DFT results

When CrTiS4 (C2/m) is calculated with r2SCAN+rVV10, the layer net moment is 2.17 μB per formula unit, the layer thickness between outermost nuclei is 2.87 Å, the layer spacing in the crystal is 5.63 Å and the shortest contact between layers is 3.39 Å.